Computed values

Task: estimate the GGA-PBEsol result for Sc3InAlN5 (Imm2).
Answer: conventional cell volume (20 atoms) 218.3 Å³

Q: What does r2SCAN+rVV10 give for BaBe2As2 (P-3m1)?
A: The unit-cell volume is 102.3 Å³, the number of atoms in the cell is 5 and the volume per atom is 20.46 Å³.

Q: What does r2SCAN meta-GGA give for B1 H2 O3 Rb1 Zn2 (#155)?
A: The volume of the unit cell (hexagonal axes) is 380.1 Å³ and the number of atoms in the cell is 27.

Q: What does PET-MAD-S 1.6 (machine-learned potential) give for Os1 S2 (#58)?
A: The volume of the unit cell is 93.69 Å³, the number of formula units Z is 2 and the volume per atom is 15.61 Å³.

Task: estimate the r2SCAN meta-GGA result for Ca3 Ge1 N3 (#148).
Answer: volume of the unit cell (hexagonal axes, Z = 6) 677.3 Å³ and volume per atom 16.13 Å³

Task: estimate the rev-vdW-DF2 result for Se6 Sn5 Te4 (#156).
Answer: unit cell volume 424.6 Å³ and number of formula units Z 1

Task: estimate the WC result for Cu2 Ni1 Sr1 (#166).
Answer: conventional cell volume (hexagonal axes) 223.3 Å³, number of formula units Z 3 and volume per atom 18.61 Å³

Task: estimate the GGA-PBEsol result for Ca1 Li1 Sn2 (#216).
Answer: unit cell volume (Z = 4) 405.6 Å³

Q: What does r2SCANh give for I2 O5 (#14)?
A: The conventional cell volume is 436.0 Å³ and the number of formula units Z is 4.

Task: estimate the GGA-PBEsol result for Co3 Fe2 Mn1 P3 (#38).
Answer: cell volume V (Z = 2) 191.1 Å³

Task: estimate the r2SCAN meta-GGA result for B20 RhGe (#198).
Answer: unit cell volume 118.1 Å³ and number of atoms in the cell 8

Q: What does HSEsol give for Br8 Cl16 Cs7 Cu1 Pt4 (#8)?
A: The unit cell volume is 2321 Å³, the number of atoms in the cell is 72 and the volume per atom is 32.24 Å³.

Task: estimate the revPBE result for In2O (Pn-3m).
Answer: cell volume V (6 atoms) 144.6 Å³ and volume per atom 24.09 Å³

Q: What does r2SCAN meta-GGA give for Ba2 Cu1 F2 O2 (#139)?
A: The cell volume (14 atoms) is 235.2 Å³.

Q: What does GGA-PBE give for N3 Nb2 Ti1 (#164)?
A: The volume of the unit cell is 124.7 Å³, the number of formula units Z is 2 and the volume per atom is 10.40 Å³.

Q: What does r2SCAN meta-GGA give for Nb1 Ni2 (#139)?
A: The cell volume V (6 atoms) is 77.94 Å³.